Formula; Symmetry; Theory; Remark; Result
CaBi2GeO6; R3; r2SCAN; -; "unit cell volume (hexagonal axes) 407.8 Å³; number of formula units Z 3"
CrNb2CN2; Imm2; MACE-MPA-0 (machine-learned potential); -; "volume of the unit cell 123.9 Å³; number of atoms in the cell 12"
V2MoB6; R-3m; PET-OMAD-S (machine-learned potential); -; unit cell volume (hexagonal axes, Z = 3) 216.1 Å³
Ac4AsPH4Br2; C2/m; TM; -; "cell volume V (Z = 2) 530.7 Å³; volume per atom 22.11 Å³"
LaY2; C2/m; r2SCAN; -; "volume of the conventional unit cell (Z = 4) 425.9 Å³; volume per atom 35.49 Å³"
Pd4V2Si3; Amm2; r2SCAN; -; unit cell volume (Z = 2) 252.2 Å³
half-Heusler ScNiSb; -; r2SCAN; -; "conventional cell volume (Z = 4) 224.5 Å³; volume per atom 18.71 Å³"
SrCaTi2O6; P4mm; rigid-ion Morse (force field); doubtful; "volume of the unit cell 117.3 Å³; number of atoms in the cell 10"
perovskite KZnF3; Pm-3m; PBE+U; -; cell volume V (Z = 1) 67.63 Å³
tetragonal AgNbO3; -; PBEsol; -; "volume of the unit cell (Z = 2) 119.3 Å³; volume per atom 11.93 Å³"
CaV4O6; P21/m; r2SCAN+U; -; "unit-cell volume 230.3 Å³; number of atoms in the cell 22"
HfZr4PtS12; C2/m; PET-OMat-S+D3(BJ) (machine-learned potential); -; "unit cell volume (Z = 2) 765.9 Å³; volume per atom 21.27 Å³"